DFT results

wurtzite-stannite Cu2CdGeSe4, Cu-on-Cd antisite defect, in the growth regime where the defect forms most readily by r²SCAN with HSE06 band edges → charge-state 0 formation energy (E_F at the VB maximum) 0.73 eV, charge-state -1 formation energy (E_F at the VB maximum) 0.78 eV
NiAu2Sb6 [#162] by PBEsol+DMFT → highest long-lived on-site d-electron moment in the paramagnetic (PM) phase 0.047 Bohr magnetons, largest instantaneous d-shell moment m_inst 0.968 Bohr magnetons, quasiparticle mass enhancement factor m*/m_b 1.055
CaCuN [#131], Cu vacancy, in the growth regime where the defect forms most readily by r²SCAN with HSE06 band edges → charge-state 0 formation energy (E_F at the VB maximum) 2.09 eV, charge-state -1 formation energy (E_F at the VB maximum) 2.17 eV
LiCuSc2S4 [I-42m], on the lattice of LiCuSc2Se4 by HSE12 → softest optical mode frequency at q = 0 (negative if unstable) 59.03 cm⁻¹
CaSnSSe [#25] by DFT-r2SCAN (remark: doubtful: the gap is so narrow that the bands may be inverted) → CBM effective mass 0.20 mₑ
MgHfRh2 [#123] by DFT-r2SCAN → density of states at the Fermi energy including spin-orbit interaction 0.12 per eV per atom, atomization energy per atom with SOC 5.45 eV per atom
pyrochlore Cd2Nb2O7(1 1 1) surface by DFT-r2SCAN → specific surface energy 1.19 J m-2
KLaTe4 [#125] by r²SCAN+rVV10 → ΔE_hull 7 meV per atom, atomization energy per atom 3.72 eV per atom, crystallographic density D_x 5.36 g cm⁻³, formation energy with SOC -1.182 eV per atom
rock-salt SnTe [Fm-3m], on the r2SCAN structure by G₀W₀@r²SCAN → computed min. direct gap 0.28 eV [experimental value: band gap = 0.18 eV (NaCl type, 300 K)]
YScIn2Te4 [#10] by DFT-HSE06 → computed bandgap energy 0.00 eV
InTaO3 [C2/m], (001) surface, sites: 1 by the study of adsorption in the RPA (on RPBE's orbitals and r²SCAN's structures) → ΔE_H* (RPA) 0.82 eV
Sr6IrBi2 [#189] by r²SCAN+rVV10 → avg. Bader vol. (Sr) 23.5 Å3, avg. Bader vol. (Ir) 58.3 Å3, avg. Bader vol. (Bi) 59.1 Å3
KDy(C2O4)(SO4)·H2O [#14] by r²SCAN+rVV10 shifted to the HSE06 gap → RI at 589 nm (vibration direction 4° from a) 1.64, n (E ∥ b, λ = 589 nm) 1.66, refractive index approximately perpendicular to (001) at a wavelength of 589 nm 1.68
Mg2RhO2(BO3) [#55] by DFT-r2SCAN → 4d-projected electron count per Rh site in the occupied bands 7.3, centroid of the occupied Rh 4d PDOS (E_VBM = 0) -2.20 eV, 2p-projected electron count per B site in the occupied bands 1.0, centroid of the occupied B 2p PDOS (E_VBM = 0) -6.48 eV, 2p-projected electron count per O site in the occupied bands 5.1, centroid of the occupied O 2p PDOS (E_VBM = 0) -4.50 eV
ScPtSi [P-6m2] by DFT-r2SCAN → unscreened free-carrier plasma energy ħω_p 4.31 eV, unscreened plasma energy (minimum over polarisation directions) 3.80 eV, lowest plasmon energy ħω_pl 14.90 eV, α_s (opaque sample) 49 %, bandwidth of hyperbolic dispersion 0.00 eV
La2Rh3PtSi4 [#115] by DFT-r2SCAN → volume-specific absorption cross-section σ_abs/V of a small sphere in H₂O (400–700 nm) 20 μm²/μm³, volume-specific absorption cross-section σ_abs/V of a small sphere in H₂O (700–1350 nm) 6.2 μm²/μm³